Q: What does DFT-LDA give for NbAu2 (P6/mmm)?
A: The cell volume V is 49.51 Å³ and the number of atoms in the cell is 3.

Q: What does r2SCAN meta-GGA give for TaWSi (P-62m)?
A: The cell volume V (9 atoms) is 137.3 Å³.